When a-Ta65N35 is calculated with DFT (r2SCAN) (remark: a learned potential made the glass; some cells are partly ordered), the Kubo-Greenwood resistivity at 300 K is 233 μΩ·cm.
We ran DFT (r2SCAN) on amorphous Ta50Y50 alloy (remark: a learned potential made the glass) and found that its Kubo-Greenwood resistivity at 300 K is 193 μΩ·cm.